DFT results

At the r²SCAN with HSE06 band edges level, a crystalline Pt3Mo gate electrode on ZrO2, interfacial oxygen 4.5 nm⁻² (remark: a learned potential made the glass; doubtful) shows a Schottky barrier Φ_p of 2.675 eV.
According to LDA, zinc-blende mercury(II) selenide [F-43m] (-1.5% [111] uniaxial strain, lateral dimensions fixed) has an E(ε) − E(0) of 1.752 meV/atom and a uniaxial stress (+ tensile, − compressive) of -1.336 GPa.